Ba2Pt4SnGe3 in P-4m2 was studied in r²SCAN, where its volume of the conventional unit cell equals 216.7 Å³ and its number of formula units Z equals 1.
trigonal HfSSe in P3m1 was studied in PET-MAD-S 1.6+D3(BJ) (machine-learned potential), where its unit-cell volume (Z = 1) equals 70.80 Å³.